Formula & Symmetry & Theory & Remark & Result \\
\hline
Cu4GeSb4Si & Amm2, #38 & PBE & - & cell volume V 426.4 Å³; number of atoms in the cell 20 \\
Au2Nb5Si & I4/mcm, #140 & PBE & - & cell volume V (32 atoms) 557.8 Å³ \\
FLi & Fm-3m, #225 & revPBE & - & cell volume V 71.12 Å³; number of atoms in the cell 8 \\
Co2HO5P & Cc, #9 & r2SCAN+U & - & cell volume V 379.1 Å³; number of formula units Z 4 \\
C2SeSnZr4 & P-6m2, #187 & MACE-MPA-0 (machine-learned potential) & - & cell volume V (Z = 1) 138.4 Å³ \\
LiMnNbO4 & P4322, #95 & PBEsol & not the ground state & cell volume V 315.9 Å³; number of formula units Z 4 \\
KAgF4 & P4/mmm & PBE & - & cell volume V 121.6 Å³; number of formula units Z 1 \\
orthorhombic GePt & - & LDA & - & cell volume V 126.5 Å³; number of formula units Z 4; volume per atom 15.81 Å³ \\
La2MgN3 & Immm, #71 & MACE-MPA-0 (machine-learned potential) & - & cell volume V 194.0 Å³; number of formula units Z 2 \\
Bi2CsRbSr2 & P4mm, #99 & LAK & - & cell volume V (6 atoms) 306.0 Å³; volume per atom 51.00 Å³ \\
AsGaInSb & R3m, #160 & MACE-MPA-0 (machine-learned potential) & - & cell volume V (hexagonal axes) 356.8 Å³; number of formula units Z 3 \\
KLa2NbO6 & C2/m, #12 & r2SCAN+rVV10+SOC & - & cell volume V (40 atoms) 623.8 Å³ \\
CaZn2Ga3 & P6/mmm & PET-MAD-S 1.6 (machine-learned potential) & - & cell volume V (6 atoms) 112.8 Å³ \\
AgNi & Pmma, #51 & r²SCAN & - & cell volume V (Z = 2) 55.69 Å³ \\
Al2Br6DyP & Cmcm, #63 & r2SCAN+rVV10 & - & cell volume V 1353 Å³; number of formula units Z 4 \\
CdPb2S3 & Immm, #71 & CAM-B3LYP & - & cell volume V (Z = 2) 300.9 Å³; volume per atom 25.08 Å³ \\
α-cristobalite O2Si & - & non-SCC DFTB (tight binding) & - & cell volume V 162.2 Å³; number of atoms in the cell 12; volume per atom 13.52 Å³ \\
zinc-blende CdSe & F-43m & r²SCAN & - & cell volume V 230.8 Å³; number of atoms in the cell 8 \\
La4O7Se3Si2 & I41/amd, #141 & r²SCAN & - & cell volume V 2234 Å³; number of formula units Z 8 \\
AgNd2Se & R-3m, #166 & r2SCAN+rVV10 & - & cell volume V (hexagonal axes) 330.8 Å³; number of formula units Z 3; volume per atom 27.57 Å³ \\
MgCoGa2 & P21/c & r2SCAN+rVV10 & - & cell volume V 235.5 Å³; number of atoms in the cell 16 \\
Pb2SSnTe2 & P3m1, #156 & LAK & doubtful: it relaxed to a cell whose proportions differ from the given one's by over 8% & cell volume V (Z = 1) 212.9 Å³ \\
Ir2PdY4 & C2/m, #12 & HSE06 & - & cell volume V (Z = 2) 318.6 Å³ \\
Fe5Ti & Cmmm, #65 & PET-OMat-S (machine-learned potential) & - & cell volume V (12 atoms) 143.8 Å³ \\
VWReSe3S3 & P63 & r2SCAN+rVV10 & - & cell volume V 343.3 Å³; number of formula units Z 2; volume per atom 19.07 Å³ \\
ilmenite-type MgO3Sn & - & r2SCAN+rVV10 & - & cell volume V (hexagonal axes, 30 atoms) 336.0 Å³ \\
NZr & P-62m, #189 & LDA & - & cell volume V (Z = 3) 76.36 Å³; volume per atom 12.73 Å³ \\
B2C2Lu & P4/mbm, #127 & r²SCAN & - & cell volume V 97.23 Å³; number of atoms in the cell 10 \\
Ta7V3O20 & Cmmm & r²SCAN & - & cell volume V 691.8 Å³; number of formula units Z 2 \\
BaZnAsF & P4/nmm & r²SCAN & - & cell volume V 173.1 Å³; number of formula units Z 2 \\
Cu4Mg3Zr & Im-3m, #229 & PET-OMat-S (machine-learned potential) & - & cell volume V 261.6 Å³; number of atoms in the cell 16; volume per atom 16.35 Å³ \\
Al2CuNi & I-4m2, #119 & vdW-DF3-opt1 & - & cell volume V (Z = 2) 99.10 Å³ \\